Task: estimate the r2SCAN result for CaSrF4 (space group P4/mmm, No. 123) (at 600 K).
Answer: ω at 50% κ_ph accumulation 80 1/cm and ω at 90% κ_ph accumulation 247 1/cm

Q: What does r2SCAN give for lithium gadolinium borate (space group P21/c, No. 14) (at 300 K)?
A: The ω at 50% κ_ph accumulation is 53 1/cm and the ω at 90% κ_ph accumulation is 112 1/cm.

Q: What does r2SCAN give for HfSr4O6 (space group R-3c, No. 167) (at 300 K)?
A: The ω at 50% κ_ph accumulation is 53 1/cm and the ω at 90% κ_ph accumulation is 180 1/cm.

Q: What does r2SCAN+rVV10 give for Ga4SbAs3 (space group P-43m, No. 215) (at 600 K)?
A: The ω at 50% κ_ph accumulation is 50 1/cm and the ω at 90% κ_ph accumulation is 118 1/cm.